compound & space group & theory & result \\
\hline
Tl$_2$HfSe$_3$ & P2$_1$/m, No. 11 & r²SCAN+rVV10 & mean on-site interatomic force constant (IFC) for Tl 30 N/m; mean on-site interatomic force constant (IFC) for Hf 141 N/m; mean on-site interatomic force constant (IFC) for Se 94 N/m \\
KLaSiSe$_4$ & P2$_1$, No. 4 & r²SCAN+rVV10 & mean on-site interatomic force constant (IFC) for K 22 N/m; mean on-site interatomic force constant (IFC) for La 106 N/m; mean on-site interatomic force constant (IFC) for Si 258 N/m; mean on-site interatomic force constant (IFC) for Se 113 N/m \\
BaUO$_4$ & Pbcm, No. 57 & r²SCAN & mean on-site interatomic force constant (IFC) for Ba 90 N/m; mean on-site interatomic force constant (IFC) for U 656 N/m; mean on-site interatomic force constant (IFC) for O 154 N/m \\
Sr$_6$AlIr$_2$O$_{12}$ & C2/m, No. 12 & r²SCAN & mean on-site interatomic force constant (IFC) for Sr 113 N/m; mean on-site interatomic force constant (IFC) for Al 231 N/m; mean on-site interatomic force constant (IFC) for Ir 694 N/m; mean on-site interatomic force constant (IFC) for O 172 N/m \\
AgCN$_4$H$_4$ & P$\bar{1}$, No. 2 & r²SCAN+rVV10 & mean on-site interatomic force constant (IFC) for Ag 73 N/m; mean on-site interatomic force constant (IFC) for C 824 N/m; mean on-site interatomic force constant (IFC) for N 683 N/m; mean on-site interatomic force constant (IFC) for H 248 N/m \\
LaPd$_2$Ge$_2$ & I4/mmm, No. 139 & r²SCAN & mean on-site interatomic force constant (IFC) for La 85 N/m; mean on-site interatomic force constant (IFC) for Pd 80 N/m; mean on-site interatomic force constant (IFC) for Ge 122 N/m \\
MgNi$_3$B$_2$ & P6$_4$22, No. 181 & r²SCAN & mean on-site interatomic force constant (IFC) for Mg 91 N/m; mean on-site interatomic force constant (IFC) for Ni 219 N/m; mean on-site interatomic force constant (IFC) for B 189 N/m \\
BaMgMnTe3 & Cmcm & r²SCAN+rVV10 & mean on-site interatomic force constant (IFC) for Ba 52 N/m; mean on-site interatomic force constant (IFC) for Mg 40 N/m; mean on-site interatomic force constant (IFC) for Mn 95 N/m; mean on-site interatomic force constant (IFC) for Te 78 N/m \\
Mn$_3$Al$_{10}$ & P6$_3$/mmc, No. 194 & r²SCAN & mean on-site interatomic force constant (IFC) for Mn 188 N/m; mean on-site interatomic force constant (IFC) for Al 113 N/m \\
Ga3VO7 & R3m & r²SCAN & mean on-site interatomic force constant (IFC) for Ga 294 N/m; mean on-site interatomic force constant (IFC) for V 859 N/m; mean on-site interatomic force constant (IFC) for O 269 N/m \\
γ-K$_2$CO$_3$ & - & r²SCAN & mean on-site interatomic force constant (IFC) for K 46 N/m; mean on-site interatomic force constant (IFC) for C 866 N/m; mean on-site interatomic force constant (IFC) for O 359 N/m \\
BiZn$_2$SbO$_6$ & R3, No. 146 & r²SCAN & mean on-site interatomic force constant (IFC) for Bi 178 N/m; mean on-site interatomic force constant (IFC) for Zn 166 N/m; mean on-site interatomic force constant (IFC) for Sb 552 N/m; mean on-site interatomic force constant (IFC) for O 190 N/m \\
NbSn$_2$ & Fddd, No. 70 & r²SCAN & mean on-site interatomic force constant (IFC) for Nb 193 N/m; mean on-site interatomic force constant (IFC) for Sn 91 N/m \\
VCl$_5$ & P$\bar{1}$, No. 2 & r²SCAN+rVV10 & mean on-site interatomic force constant (IFC) for V 258 N/m; mean on-site interatomic force constant (IFC) for Cl 98 N/m \\
Sr$_2$Cu(AsO$_4$)$_2$ & C2/m, No. 12 & r²SCAN & mean on-site interatomic force constant (IFC) for Sr 99 N/m; mean on-site interatomic force constant (IFC) for Cu 233 N/m; mean on-site interatomic force constant (IFC) for As 807 N/m; mean on-site interatomic force constant (IFC) for O 255 N/m \\
Gd$_3$InN & Pm$\bar{3}$m, No. 221 & r²SCAN & mean on-site interatomic force constant (IFC) for Gd 106 N/m; mean on-site interatomic force constant (IFC) for In 68 N/m; mean on-site interatomic force constant (IFC) for N 101 N/m \\
MnGeSe$_3$ & R$\bar{3}$, No. 148 & r²SCAN+rVV10 & mean on-site interatomic force constant (IFC) for Mn 97 N/m; mean on-site interatomic force constant (IFC) for Ge 208 N/m; mean on-site interatomic force constant (IFC) for Se 97 N/m \\
RbSm$_2$Ag$_3$Se$_5$ & Cmcm, No. 63 & r²SCAN+rVV10 & mean on-site interatomic force constant (IFC) for Rb 25 N/m; mean on-site interatomic force constant (IFC) for Ag 52 N/m; mean on-site interatomic force constant (IFC) for Sm 105 N/m; mean on-site interatomic force constant (IFC) for Se 98 N/m \\
Er$_3$Ag$_3$Ga$_8$ & Immm, No. 71 & r²SCAN & mean on-site interatomic force constant (IFC) for Er 86 N/m; mean on-site interatomic force constant (IFC) for Ag 83 N/m; mean on-site interatomic force constant (IFC) for Ga 106 N/m \\
ZnMnP2O7 & P21/c & r²SCAN+U & mean on-site interatomic force constant (IFC) for Zn 154 N/m; mean on-site interatomic force constant (IFC) for Mn 140 N/m; mean on-site interatomic force constant (IFC) for P 1008 N/m; mean on-site interatomic force constant (IFC) for O 360 N/m \\
MgBeTe$_2$ & I$\bar{4}$2d, No. 122 & r²SCAN+rVV10 & mean on-site interatomic force constant (IFC) for Mg 85 N/m; mean on-site interatomic force constant (IFC) for Be 92 N/m; mean on-site interatomic force constant (IFC) for Te 116 N/m \\
MoO$_2$F$_2$ & Cmcm, No. 63 & r²SCAN+rVV10 & mean on-site interatomic force constant (IFC) for Mo 881 N/m; mean on-site interatomic force constant (IFC) for O 311 N/m; mean on-site interatomic force constant (IFC) for F 179 N/m \\
KZnB₃O₆ & P1̄ & r²SCAN & mean on-site interatomic force constant (IFC) for K 44 N/m; mean on-site interatomic force constant (IFC) for Zn 195 N/m; mean on-site interatomic force constant (IFC) for B 620 N/m; mean on-site interatomic force constant (IFC) for O 406 N/m \\
SrMn$_7$O$_{12}$ & Im$\bar{3}$, No. 204 & r²SCAN+U & mean on-site interatomic force constant (IFC) for Sr 136 N/m; mean on-site interatomic force constant (IFC) for Mn 295 N/m; mean on-site interatomic force constant (IFC) for O 164 N/m \\